Calculations on ZrHTeBr in R3m, no. 160 with r2SCAN+rVV10 yield a magnitude of the Br quadrupole coupling constant of 43.6 MHz and a highest-frequency Br NQR line of 21.8 MHz.
With DFT (r2SCAN), we obtain for Ca2Ni4AlSn3 in P-4m2 a magnitude of the Al quadrupole coupling constant of 2.75 MHz and a highest-frequency Al NQR line of 0.825 MHz.
With r2SCAN+rVV10, we obtain for the cesium bismuth tin sulfide Cs3Bi3SnS8 in R-3m, no. 166 a magnitude of the Bi quadrupole coupling constant of 43.3 MHz, a highest-frequency Bi NQR line of 6.77 MHz, an electric field gradient (EFG) Vzz at tin nuclei of 1.60 ×10²¹ V/m² and an asymmetry parameter of the electric field gradient at Sn of 0.00.
With DFT (r2SCAN), we obtain for famatinite Cu3SbS4 in I-42m, no. 121 a magnitude of the S quadrupole coupling constant of 26.5 MHz and a highest-frequency S NQR line of 13.2 MHz.
With r2SCAN+rVV10, we obtain for CuSrTe2Se4 in I-42m, no. 121 a magnitude of the Cu quadrupole coupling constant of 5.33 MHz, a highest-frequency Cu NQR line of 2.66 MHz, an electric field gradient (EFG) Vzz at tellurium nuclei of -62.6 ×10²¹ V/m², an asymmetry parameter of the electric field gradient at Te of 0.00, an electric field gradient (EFG) Vzz at selenium nuclei of 35.8 ×10²¹ V/m² and an asymmetry parameter of the electric field gradient at Se of 0.40.
Calculations on BaSrAg2Zn2 in P-3m1 with DFT (r2SCAN) yield a magnitude of the Zn quadrupole coupling constant of 19.0 MHz and a highest-frequency Zn NQR line of 5.70 MHz.
With DFT (r2SCAN), we obtain for GdCoGa2 intermetallic in Cmmm, no. 65 a magnitude of the Co quadrupole coupling constant of 53.4 MHz and a highest-frequency Co NQR line of 11.3 MHz.
Calculations on CuAl intermetallic in Pmmn, no. 59 with DFT (r2SCAN) yield a magnitude of the Al quadrupole coupling constant of 3.88 MHz and a highest-frequency Al NQR line of 1.11 MHz.
Calculations on LiSH in Ama2, no. 40 with DFT (r2SCAN) yield a magnitude of the H quadrupole coupling constant of 0.157 MHz, a highest-frequency H NQR line of 0.118 MHz, an electric field gradient (EFG) Vzz at sulfur nuclei of 17.7 ×10²¹ V/m², an asymmetry parameter of the electric field gradient at S of 0.11, a magnitude of the S quadrupole coupling constant of 29.6 MHz and a highest-frequency S NQR line of 14.8 MHz.
With r2SCAN+rVV10, we obtain for the cesium indium chloride Cs3In2Cl9 in R-3c, no. 167 a magnitude of the In quadrupole coupling constant of 90.6 MHz and a highest-frequency In NQR line of 15.1 MHz.
Calculations on the thallium silver beryllium fluoride TlAgBeF4 in P2_1/m, no. 11 with DFT (r2SCAN) yield a magnitude of the Be quadrupole coupling constant of 0.043 MHz and a highest-frequency Be NQR line of 0.022 MHz.
Calculations on the lanthanum hafnium nickel silicide LaHfNi2Si2 in P-3m1, no. 164 with DFT (r2SCAN) yield a magnitude of the Hf quadrupole coupling constant of 583 MHz, a highest-frequency Hf NQR line of 125 MHz, an electric field gradient (EFG) Vzz at nickel nuclei of 3.97 ×10²¹ V/m², an asymmetry parameter of the electric field gradient at Ni of 0.00, a magnitude of the Ni quadrupole coupling constant of 15.5 MHz and a highest-frequency Ni NQR line of 7.77 MHz.
With DFT (r2SCAN), we obtain for HfPdPt2 intermetallic in P4/mmm, no. 123 a magnitude of the Pd quadrupole coupling constant of 107 MHz and a highest-frequency Pd NQR line of 32.0 MHz.
Calculations on the strontium zinc rhodium oxide Sr2ZnRhO6 in R-3, no. 148 with DFT (r2SCAN) yield a magnitude of the O quadrupole coupling constant of 5.96 MHz and a highest-frequency O NQR line of 1.79 MHz.
With DFT (r2SCAN), we obtain for Y3MgN in Cmmm a magnitude of the N quadrupole coupling constant of 0.176 MHz and a highest-frequency N NQR line of 0.137 MHz.
Calculations on the barium bismuth niobium oxide BaBi2Nb2O9 in Cmc2_1, no. 36 with DFT (r2SCAN) yield a magnitude of the Bi quadrupole coupling constant of 565 MHz, a highest-frequency Bi NQR line of 93.0 MHz, an electric field gradient (EFG) Vzz at niobium nuclei of -5.53 ×10²¹ V/m², an asymmetry parameter of the electric field gradient at Nb of 0.76, a magnitude of the Nb quadrupole coupling constant of 42.8 MHz and a highest-frequency Nb NQR line of 6.79 MHz.
Calculations on the magnesium nickel cobalt oxide Mg6NiCoO8 in P4/mmm, no. 123 with r2SCAN+U yield a magnitude of the Co quadrupole coupling constant of 110 MHz and a highest-frequency Co NQR line of 23.5 MHz.
With DFT (r2SCAN), we obtain for the strontium rhodium arsenide Sr2Rh3As2 in C2/m, no. 12 a magnitude of the As quadrupole coupling constant of 50.6 MHz and a highest-frequency As NQR line of 26.4 MHz.
With DFT (r2SCAN), we obtain for the rubidium strontium ruthenium oxide RbSrRu2O8 in C2/m, no. 12 a magnitude of the Sr quadrupole coupling constant of 59.0 MHz, a highest-frequency Sr NQR line of 9.83 MHz, an electric field gradient (EFG) Vzz at ruthenium nuclei of -2.90 ×10²¹ V/m², an asymmetry parameter of the electric field gradient at Ru of 0.01, a magnitude of the Ru quadrupole coupling constant of 32.2 MHz and a highest-frequency Ru NQR line of 9.66 MHz.
With r2SCAN+rVV10, we obtain for the cesium sodium thorium sulfide Cs3NaTh2S6 in C2/m, no. 12 a magnitude of the Th quadrupole coupling constant of 825 MHz and a highest-frequency Th NQR line of 247 MHz.
Calculations on ScNi4Cu8 intermetallic in I4/mmm, no. 139 with DFT (r2SCAN) yield a magnitude of the Ni quadrupole coupling constant of 9.86 MHz and a highest-frequency Ni NQR line of 5.38 MHz.
Calculations on Rb2Zn3PtF12 in R-3m with DFT (r2SCAN) yield a magnitude of the Zn quadrupole coupling constant of 25.3 MHz and a highest-frequency Zn NQR line of 7.54 MHz.
With DFT (r2SCAN), we obtain for HfTiNb4 intermetallic in P-1, no. 2 a magnitude of the Ti quadrupole coupling constant of 10.3 MHz and a highest-frequency Ti NQR line of 2.13 MHz.
Calculations on Rb2MgSiS4 in Fddd with r2SCAN+rVV10 yield a magnitude of the S quadrupole coupling constant of 17.6 MHz and a highest-frequency S NQR line of 8.86 MHz.
With DFT (r2SCAN), we obtain for CaZn2 intermetallic in P6/mmm, no. 191 a magnitude of the Zn quadrupole coupling constant of 22.5 MHz and a highest-frequency Zn NQR line of 6.74 MHz.
With DFT (r2SCAN), we obtain for the scandium titanium nickel germanide ScTi2Ni4Ge4 in Immm, no. 71 a magnitude of the Ti quadrupole coupling constant of 15.9 MHz, a highest-frequency Ti NQR line of 3.26 MHz, an electric field gradient (EFG) Vzz at nickel nuclei of 1.07 ×10²¹ V/m², an asymmetry parameter of the electric field gradient at Ni of 0.08, a magnitude of the Ni quadrupole coupling constant of 4.19 MHz and a highest-frequency Ni NQR line of 2.10 MHz.
With DFT (r2SCAN), we obtain for Ag2MnInS4 in I-4 a magnitude of the In quadrupole coupling constant of 18.1 MHz, a highest-frequency In NQR line of 3.01 MHz, an electric field gradient (EFG) Vzz at sulfur nuclei of 4.98 ×10²¹ V/m², an asymmetry parameter of the electric field gradient at S of 0.05, a magnitude of the S quadrupole coupling constant of 8.35 MHz and a highest-frequency S NQR line of 4.18 MHz.
With DFT (r2SCAN), we obtain for the lithium tantalum oxide LiTaO3 in P4/mbm, no. 127 a magnitude of the Ta quadrupole coupling constant of 314 MHz and a highest-frequency Ta NQR line of 67.2 MHz.
Calculations on Zr3NiRh2Al3 intermetallic in P-62m, no. 189 with DFT (r2SCAN) yield a magnitude of the Al quadrupole coupling constant of 3.06 MHz and a highest-frequency Al NQR line of 0.863 MHz.
Calculations on AlVAsO in P4/nmm, no. 129 with DFT (r2SCAN) yield a magnitude of the Al quadrupole coupling constant of 10.3 MHz, a highest-frequency Al NQR line of 3.09 MHz, an electric field gradient (EFG) Vzz at arsenic nuclei of -7.19 ×10²¹ V/m², an asymmetry parameter of the electric field gradient at As of 0.00, a magnitude of the As quadrupole coupling constant of 54.1 MHz and a highest-frequency As NQR line of 27.0 MHz.
With DFT (r2SCAN), we obtain for the titanium manganese boride TiMn2B4 in Immm, no. 71 a magnitude of the Mn quadrupole coupling constant of 18.8 MHz and a highest-frequency Mn NQR line of 5.03 MHz.
Calculations on C26H20B2Cl2N4O4 in P-1, no. 2 with r2SCAN+rVV10 yield a magnitude of the Cl quadrupole coupling constant of 66.5 MHz and a highest-frequency Cl NQR line of 33.3 MHz.